Simulation summary

TaOsSb (space group F-43m) by a learned potential, quasi-harmonic to first order, at constant pressure, on a structure that the potential relaxed and DFT didn't => heat capacity at constant pressure at 300 K by a learned potential 71.4 J/(mol K)
Cu2S (space group P43212) by a learned potential, quasi-harmonic to first order, at constant pressure, on a structure that the potential relaxed and DFT didn't => heat capacity at constant pressure at 300 K by a learned potential 72.6 J/(mol K) [experimental value: Cu2S (α): heat capacity = 76.1 J/(mol K) (298 K)]
Dy2Hg2Sn (space group P4/mbm) by a learned potential, quasi-harmonic to first order, at constant pressure, on a structure that the potential relaxed and DFT didn't => heat capacity at constant pressure at 300 K by a learned potential 126.5 J/(mol K)
Ni3Ga4 (space group Cmmm) by a learned potential, quasi-harmonic to first order, at constant pressure, on a structure that the potential relaxed and DFT didn't => heat capacity at constant pressure at 300 K by a learned potential 169.4 J/(mol K)
CoGaAl2O6 (space group R3) by PET-OMAD, quasi-harmonic to first order, at constant pressure (on a structure that the potential relaxed and DFT didn't) => heat capacity at constant pressure at 300 K by a learned potential 173 J/(mol K)
Lu2Ni3Zn14 (space group R-3m) by a learned potential, quasi-harmonic to first order, at constant pressure, on a structure that the potential relaxed and DFT didn't => heat capacity at constant pressure at 300 K by a learned potential 466 J/(mol K)
Li4Pd7Ge6 (space group Im-3m) by a learned potential, quasi-harmonic to first order, at constant pressure, on a structure that the potential relaxed and DFT didn't => heat capacity at constant pressure at 300 K by a learned potential 400 J/(mol K)
HfTi2C (space group Cmmm) by PET-OMat, quasi-harmonic to first order, at constant pressure (on a structure that the potential relaxed and DFT didn't) => heat capacity at constant pressure at 300 K by a learned potential 83.2 J/(mol K)